Computed values

- CsLiCrO4 (P2_1/c, #14): r²SCAN Cs RMS displacement per axis at 0 K 0.051 Å, Li RMS displacement per axis at 0 K 0.084 Å, Cr RMS displacement per axis at 0 K 0.046 Å, O RMS displacement per axis at 0 K 0.075 Å
- silicon aluminum magnesium boron oxynitride glass (Al/(Si+Al+Mg+B) = 0.28, Mg/(Si+Al+Mg+B) = 0.23, B/(Si+Al+Mg+B) = 0.16, N/(N+O) = 0.47): r2SCAN+rVV10 (remark: a learned potential made the glass) harmonic specific heat at 500 K 1.04 J g⁻¹ K⁻¹, harmonic specific heat at 600 K 1.11 J g⁻¹ K⁻¹
- Y2AlSi2 (Immm, #71), elements: metals: r²SCAN minimum swap energy ΔE_swap over pairs of unlike atoms 1.19 eV
- WC-type MoP: HSE12s N(E) within ~0.2 eV of EF 0.292 states/eV per atom, mean Fermi velocity ⟨vF⟩ 7.801 10⁵ m/s